Computed values

When C10H8N2O4Zn [No. 2] is calculated with r2SCAN+rVV10, the mean Bader charge (N) is -0.74 e, the mean Bader charge (H) is 0.10 e, the mean Bader charge (Zn) is 1.42 e, the mean Bader charge (C) is 0.33 e and the mean Bader charge (O) is -1.00 e. We ran r2SCAN+rVV10 on CuClF [No. 59] and found that its exfoliation energy is 12.6 meV/Å², its exfoliation energy is 28 meV/atom, its layer ionisation energy is 7.53 eV and its layer electron affinity is 6.20 eV. We ran r2SCAN+rVV10 on CdGaON [Pca21] and found that its magnetic moment is 0.00 μB/atom. When Mo vacancy in Bi10Mo3O24 [C2] (site 4c at 0.13 0.96 0.93) is calculated with r2SCAN with HSE06 band edges (remark: further charges may be stable; From another starting structure this defect rearranged the whole cell, so a lower form exists, its energies are upper limits, and its levels may be wrong), the unpaired electrons (charge +1) is 1, the unpaired electrons (charge -1) is 1, the unpaired electrons (charge -2) is 2, the unpaired electrons (charge -3) is 1 and the unpaired electrons (charge -6) is 0.00. We ran r2SCAN+rVV10 with dielectric-dependent hybrid r2SCAN band edges on I-42d ZnSiAs2(100) on F-43m BeTe(100), fit 2 (remark: not checked against measurements) and found that its valence offset (film less substrate) is -0.04 eV and its conduction offset (film less substrate) is -0.99 eV. When W4Si3Ge5 [No. 44] is calculated with r²SCAN, the density of states within about 0.4 eV of the Fermi level is 0.172 states/eV per atom, the highest zone-centre vibration of the computed cell is 367.5 cm⁻¹ and the energy of mixing from WSi2 and WGe2 in the I4/mmm structure is 25.29 meV/atom. When Co2Si3 [P-3m1] is calculated with r²SCAN, the resistivity times mean free path along worst axis is 22.3 ×10⁻¹⁶ Ω m². We ran SCAN on Hg3Cd3SSe5 [No. 156] (remark: doubtful: it includes the strain energy of another functional's geometry) and found that its formation energy is -0.43 eV/atom.